Calculated properties

crystal  symmetry  method  Weiss temperature [K]
GdSbAt6  C2  r2SCAN+rVV10  -1.2
MgMnAu2O6  C2/c  r2SCAN+U  -21
BaCrV2O8  P-3m1  r2SCAN+U  -22
chrysoberyl-type BeCr2O4  -  r2SCAN+U  -15
FeMo2S4  C2/c  DFT (r2SCAN)  -295